tetragonal CrHfNbO6 in P42nm, #102 was studied in r²SCAN+U shifted to the HSE06 gap, where its direct absorption edge (α = 1 μm⁻¹) equals 4.09 eV, its theoretical absorption onset energy minus bandgap equals 0.41 eV, its direct absorption edge (α = 10 μm⁻¹) equals 4.52 eV, its direct absorption coefficient at 589 nm equals 0.00 per μm and its ideal solar cell efficiency for a 0.5 μm thick absorber with direct absorption only equals 0.0 %.

tetragonal GaNbO6Sr2 in I4/m, #87 was studied in r²SCAN shifted to the HSE06 gap, where its direct absorption edge (α = 1 μm⁻¹) equals 5.10 eV, its theoretical absorption onset energy minus bandgap equals 0.14 eV, its direct absorption edge (α = 10 μm⁻¹) equals 5.52 eV, its direct absorption coefficient at 589 nm equals 0.00 per μm and its ideal solar cell efficiency for a 0.5 μm thick absorber with direct absorption only equals 0.0 %.

tetragonal CdCsNaS2 in I-4m2, #119 was studied in r²SCAN+rVV10 shifted to the HSE06 gap, where its direct absorption edge (α = 1 μm⁻¹) equals 2.86 eV, its theoretical absorption onset energy minus bandgap equals 0.10 eV, its direct absorption edge (α = 10 μm⁻¹) equals 3.74 eV, its direct absorption coefficient at 589 nm equals 0.00 per μm and its ideal solar cell efficiency for a 0.5 μm thick absorber with direct absorption only equals 6.4 %.

Within r²SCAN+U shifted to the HSE06 gap, rhombohedral F6FeSc in R-3, #148 is found to have a direct absorption edge (α = 1 μm⁻¹) of 5.65 eV, a theoretical absorption onset energy minus bandgap of 0.05 eV, a direct absorption edge (α = 10 μm⁻¹) of 6.30 eV, a direct absorption coefficient at 589 nm of 0.00 per μm and an ideal solar cell efficiency for a 0.5 μm thick absorber with direct absorption only of 0.0 %.

tetragonal Br4K2O2Os in I4/mmm, #139 was studied in r²SCAN+rVV10 shifted to the HSE06 gap, where its direct absorption edge (α = 1 μm⁻¹) equals 3.91 eV, its theoretical absorption onset energy minus bandgap equals 0.97 eV, its direct absorption edge (α = 10 μm⁻¹) equals 4.03 eV, its direct absorption coefficient at 589 nm equals 0.00 per μm and its ideal solar cell efficiency for a 0.5 μm thick absorber with direct absorption only equals 1.1 %.

Within r²SCAN shifted to the HSE06 gap, monoclinic F4LiPd in P21/c, #14 is found to have a direct absorption edge (α = 1 μm⁻¹) of 2.89 eV, a theoretical absorption onset energy minus bandgap of 0.08 eV, a direct absorption edge (α = 10 μm⁻¹) of 3.03 eV, a direct absorption coefficient at 589 nm of 0.00 per μm and an ideal solar cell efficiency for a 0.5 μm thick absorber with direct absorption only of 5.7 %.

Sr2InGaS5 in Cmc21 was studied in r²SCAN shifted to the HSE06 gap, where its direct absorption edge (α = 1 μm⁻¹) equals 3.12 eV, its theoretical absorption onset energy minus bandgap equals 0.28 eV, its direct absorption edge (α = 10 μm⁻¹) equals 3.77 eV, its direct absorption coefficient at 589 nm equals 0.00 per μm and its ideal solar cell efficiency for a 0.5 μm thick absorber with direct absorption only equals 3.5 %.

rhombohedral GeLi3O8Rh3 in R-3m, #166 was studied in r²SCAN shifted to the HSE06 gap, where its direct absorption edge (α = 1 μm⁻¹) equals 3.52 eV, its theoretical absorption onset energy minus bandgap equals 0.26 eV, its direct absorption edge (α = 10 μm⁻¹) equals 3.71 eV, its direct absorption coefficient at 589 nm equals 0.00 per μm and its ideal solar cell efficiency for a 0.5 μm thick absorber with direct absorption only equals 1.3 %.

trigonal Cl6CsInPb in P312, #149 was studied in r²SCAN+rVV10 shifted to the HSE06 gap, where its direct absorption edge (α = 1 μm⁻¹) equals 4.77 eV, its theoretical absorption onset energy minus bandgap equals 0.24 eV, its direct absorption edge (α = 10 μm⁻¹) equals 5.63 eV, its direct absorption coefficient at 589 nm equals 0.00 per μm and its ideal solar cell efficiency for a 0.5 μm thick absorber with direct absorption only equals 0.0 %.

Within r²SCAN shifted to the HSE06 gap, rhombohedral CdCs4F6 in R-3c, #167 is found to have a direct absorption edge (α = 1 μm⁻¹) of 7.16 eV, a theoretical absorption onset energy minus bandgap of 0.43 eV, a direct absorption edge (α = 10 μm⁻¹) of 7.98 eV, a direct absorption coefficient at 589 nm of 0.00 per μm and an ideal solar cell efficiency for a 0.5 μm thick absorber with direct absorption only of 0.0 %.

Within r²SCAN shifted to the HSE06 gap, orthorhombic SrO2 (strontium dioxide) in Immm, #71 is found to have a direct absorption edge (α = 1 μm⁻¹) of 4.38 eV, a theoretical absorption onset energy minus bandgap of 0.17 eV, a direct absorption coefficient at 589 nm of 0.00 per μm and an ideal solar cell efficiency for a 0.5 μm thick absorber with direct absorption only of 0.0 %.

triclinic BrKS6 in P-1, #2 was studied in r²SCAN+rVV10 shifted to the HSE06 gap, where its direct absorption edge (α = 1 μm⁻¹) equals 3.45 eV, its theoretical absorption onset energy minus bandgap equals 0.24 eV, its direct absorption edge (α = 10 μm⁻¹) equals 3.75 eV, its direct absorption coefficient at 589 nm equals 0.00 per μm and its ideal solar cell efficiency for a 0.5 μm thick absorber with direct absorption only equals 1.3 %.

Within r²SCAN shifted to the HSE06 gap, tetragonal AsGd2O8V in I-4m2, #119 is found to have a direct absorption edge (α = 1 μm⁻¹) of 5.11 eV, a theoretical absorption onset energy minus bandgap of 0.06 eV, a direct absorption edge (α = 10 μm⁻¹) of 5.41 eV, a direct absorption coefficient at 589 nm of 0.00 per μm and an ideal solar cell efficiency for a 0.5 μm thick absorber with direct absorption only of 0.0 %.

Within r²SCAN shifted to the HSE06 gap, hexagonal AcFH2 in P63/mmc, #194 is found to have a direct absorption edge (α = 1 μm⁻¹) of 3.84 eV, a theoretical absorption onset energy minus bandgap of 0.53 eV, a direct absorption edge (α = 10 μm⁻¹) of 4.66 eV, a direct absorption coefficient at 589 nm of 0.00 per μm and an ideal solar cell efficiency for a 0.5 μm thick absorber with direct absorption only of 0.1 %.

triclinic RaPuO4(OH)·H2O in P-1, #2 was studied in r²SCAN shifted to the HSE06 gap, where its direct absorption edge (α = 1 μm⁻¹) equals 3.83 eV, its theoretical absorption onset energy minus bandgap equals 0.19 eV, its direct absorption edge (α = 10 μm⁻¹) equals 4.09 eV, its direct absorption coefficient at 589 nm equals 0.00 per μm and its ideal solar cell efficiency for a 0.5 μm thick absorber with direct absorption only equals 0.3 %.

monoclinic C12H8Cl4N2 in C2/c, #15 was studied in r²SCAN+rVV10 shifted to the HSE06 gap, where its direct absorption edge (α = 1 μm⁻¹) equals 3.79 eV, its theoretical absorption onset energy minus bandgap equals 0.09 eV, its direct absorption edge (α = 10 μm⁻¹) equals 3.88 eV, its direct absorption coefficient at 589 nm equals 0.00 per μm and its ideal solar cell efficiency for a 0.5 μm thick absorber with direct absorption only equals 0.3 %.

Within r²SCAN shifted to the HSE06 gap, monoclinic O6PoRb2Tl2 in C2/m, #12 is found to have a direct absorption edge (α = 1 μm⁻¹) of 3.00 eV, a theoretical absorption onset energy minus bandgap of 0.40 eV, a direct absorption edge (α = 10 μm⁻¹) of 3.02 eV, a direct absorption coefficient at 589 nm of 0.00 per μm and an ideal solar cell efficiency for a 0.5 μm thick absorber with direct absorption only of 3.7 %.

NASICON-type AgHf2O12P3 was studied in r²SCAN shifted to the HSE06 gap, where its direct absorption edge (α = 1 μm⁻¹) equals 6.68 eV, its theoretical absorption onset energy minus bandgap equals 0.92 eV, its direct absorption edge (α = 10 μm⁻¹) equals 7.14 eV, its direct absorption coefficient at 589 nm equals 0.00 per μm and its ideal solar cell efficiency for a 0.5 μm thick absorber with direct absorption only equals 0.0 %.

Within r²SCAN shifted to the HSE06 gap, tetragonal Ge2InO8Pa in I-4m2, #119 is found to have a direct absorption edge (α = 1 μm⁻¹) of 4.82 eV, a theoretical absorption onset energy minus bandgap of 0.10 eV, a direct absorption edge (α = 10 μm⁻¹) of 4.89 eV, a direct absorption coefficient at 589 nm of 0.00 per μm and an ideal solar cell efficiency for a 0.5 μm thick absorber with direct absorption only of 0.0 %.

Within r²SCAN+rVV10 shifted to the HSE06 gap, C8H7ClO3 in P21 is found to have a direct absorption edge (α = 1 μm⁻¹) of 4.96 eV, a theoretical absorption onset energy minus bandgap of 0.00 eV, a direct absorption edge (α = 10 μm⁻¹) of 5.28 eV, a direct absorption coefficient at 589 nm of 0.00 per μm and an ideal solar cell efficiency for a 0.5 μm thick absorber with direct absorption only of 0.0 %.

Within r²SCAN+rVV10 shifted to the HSE06 gap, C10H20CuN2O6 in P21/c is found to have a direct absorption edge (α = 1 μm⁻¹) of 5.74 eV, a theoretical absorption onset energy minus bandgap of 1.46 eV, a direct absorption edge (α = 10 μm⁻¹) of 6.48 eV, a direct absorption coefficient at 589 nm of 0.00 per μm and an ideal solar cell efficiency for a 0.5 μm thick absorber with direct absorption only of 0.0 %.

Within r²SCAN shifted to the HSE06 gap, triclinic Mo4Na6O21U2 in P-1, #2 is found to have a direct absorption edge (α = 1 μm⁻¹) of 4.10 eV, a theoretical absorption onset energy minus bandgap of 0.01 eV, a direct absorption edge (α = 10 μm⁻¹) of 4.15 eV, a direct absorption coefficient at 589 nm of 0.00 per μm and an ideal solar cell efficiency for a 0.5 μm thick absorber with direct absorption only of 0.0 %.

rhombohedral LiSnCl3 (lithium trichlorostannate) in R3c, #161 was studied in r²SCAN+rVV10 shifted to the HSE06 gap, where its direct absorption edge (α = 1 μm⁻¹) equals 4.66 eV, its theoretical absorption onset energy minus bandgap equals 0.06 eV, its direct absorption edge (α = 10 μm⁻¹) equals 4.70 eV, its direct absorption coefficient at 589 nm equals 0.00 per μm and its ideal solar cell efficiency for a 0.5 μm thick absorber with direct absorption only equals 0.0 %.

C25H27N3O4 in P1 was studied in r²SCAN+rVV10 shifted to the HSE06 gap, where its direct absorption edge (α = 1 μm⁻¹) equals 3.29 eV, its theoretical absorption onset energy minus bandgap equals 0.15 eV, its direct absorption edge (α = 10 μm⁻¹) equals 4.45 eV, its direct absorption coefficient at 589 nm equals 0.00 per μm and its ideal solar cell efficiency for a 0.5 μm thick absorber with direct absorption only equals 2.5 %.

Within r²SCAN shifted to the HSE06 gap, monoclinic KCOF3 (potassium trifluoromethanolate) in P21/c, #14 is found to have a direct absorption edge (α = 1 μm⁻¹) of 8.74 eV, a theoretical absorption onset energy minus bandgap of 0.11 eV, a direct absorption edge (α = 10 μm⁻¹) of 10.59 eV, a direct absorption coefficient at 589 nm of 0.00 per μm and an ideal solar cell efficiency for a 0.5 μm thick absorber with direct absorption only of 0.0 %.

Tl2Cu(SO4)2·6H2O in P21/c was studied in r²SCAN shifted to the HSE06 gap, where its direct absorption edge (α = 1 μm⁻¹) equals 5.30 eV, its theoretical absorption onset energy minus bandgap equals 0.97 eV, its direct absorption edge (α = 10 μm⁻¹) equals 8.39 eV, its direct absorption coefficient at 589 nm equals 0.00 per μm and its ideal solar cell efficiency for a 0.5 μm thick absorber with direct absorption only equals 0.0 %.

tetragonal CsF4H2Tl in I422, #97 was studied in r²SCAN shifted to the HSE06 gap + spin-orbit coupling, where its direct absorption edge (α = 1 μm⁻¹) equals 6.27 eV, its theoretical absorption onset energy minus bandgap equals 0.34 eV, its direct absorption edge (α = 10 μm⁻¹) equals 6.28 eV, its direct absorption coefficient at 589 nm equals 0.00 per μm and its ideal solar cell efficiency for a 0.5 μm thick absorber with direct absorption only equals 0.0 %.

tetragonal CuF5K2 in P4/mmm, #123 was studied in r²SCAN shifted to the HSE06 gap, where its direct absorption edge (α = 1 μm⁻¹) equals 4.32 eV, its theoretical absorption onset energy minus bandgap equals 0.69 eV, its direct absorption edge (α = 10 μm⁻¹) equals 4.35 eV, its direct absorption coefficient at 589 nm equals 0.00 per μm and its ideal solar cell efficiency for a 0.5 μm thick absorber with direct absorption only equals 0.0 %.

monoclinic As2O6ThTl2 in C2/m, #12 was studied in r²SCAN+rVV10 shifted to the HSE06 gap, where its direct absorption edge (α = 1 μm⁻¹) equals 4.05 eV, its theoretical absorption onset energy minus bandgap equals 0.60 eV, its direct absorption edge (α = 10 μm⁻¹) equals 4.68 eV, its direct absorption coefficient at 589 nm equals 0.00 per μm and its ideal solar cell efficiency for a 0.5 μm thick absorber with direct absorption only equals 0.2 %.

RbLiCrO4 in P63 was studied in r²SCAN shifted to the HSE06 gap, where its direct absorption edge (α = 1 μm⁻¹) equals 4.48 eV, its theoretical absorption onset energy minus bandgap equals 0.06 eV, its direct absorption edge (α = 10 μm⁻¹) equals 4.49 eV, its direct absorption coefficient at 589 nm equals 0.00 per μm and its ideal solar cell efficiency for a 0.5 μm thick absorber with direct absorption only equals 0.0 %.

Within r²SCAN shifted to the HSE06 gap, monoclinic Cs2F5Tl3 in C2/m, #12 is found to have a direct absorption edge (α = 1 μm⁻¹) of 3.52 eV, a theoretical absorption onset energy minus bandgap of 0.00 eV, a direct absorption edge (α = 10 μm⁻¹) of 4.09 eV, a direct absorption coefficient at 589 nm of 0.00 per μm and an ideal solar cell efficiency for a 0.5 μm thick absorber with direct absorption only of 1.2 %.

Within r²SCAN shifted to the HSE06 gap, monoclinic H2K2SSe in Pm, #6 is found to have a direct absorption edge (α = 1 μm⁻¹) of 4.07 eV, a theoretical absorption onset energy minus bandgap of 0.02 eV, a direct absorption edge (α = 10 μm⁻¹) of 5.06 eV, a direct absorption coefficient at 589 nm of 0.00 per μm and an ideal solar cell efficiency for a 0.5 μm thick absorber with direct absorption only of 0.0 %.